Simulation summary

Formula  Space group  Theory  Remark  Result
CdI2-type RhTe$_{2}$  -  vdW-DF2  doubtful: it relaxed to a cell whose proportions differ from the given one's by over 8%  cell volume 88.04 Å³; number of formula units Z 1
NbNiAs  #189  SevenNet-0 (machine-learned potential)  -  cell volume (Z = 3) 129.8 Å³; volume per atom 14.42 Å³
Y$_{3}$CoAl$_{3}$Sn$_{2}$  #189  MS2  -  cell volume 189.9 Å³; number of formula units Z 1; volume per atom 21.10 Å³
B3 ZnO  -  AM05  -  cell volume (Z = 4) 94.73 Å³; volume per atom 11.84 Å³
ZrPt$_{6}$Ga  #123  r2SCAN  -  cell volume (Z = 1) 125.0 Å³; volume per atom 15.62 Å³
La$_{2}$NiAl$_{4}$Ge$_{2}$  #139  r2SCAN  -  cell volume 361.8 Å³; number of formula units Z 2
Pd$_{6}$CoSi$_{7}$  #123  PBEsol  -  cell volume (Z = 1) 186.2 Å³
InGaPBi  P3m1  PET-MAD-S 1.6 (machine-learned potential)  -  cell volume (4 atoms) 115.0 Å³